Calculated properties

When YZr3Ir2(010) in Pmc21 is calculated with the study of adsorption in HSE06+D4 (starting from r²SCAN's structures), the ΔE_ads(CO) at the HSE06-D4 level is -2.79 eV.
We ran the study of adsorption in HSE06+D4 (starting from r²SCAN+rVV10's structures) on Mg2ZrTiN4(111) in P2/m (slab: large) and found that its ΔE_ads(CO) at the HSE06-D4 level is -1.02 eV.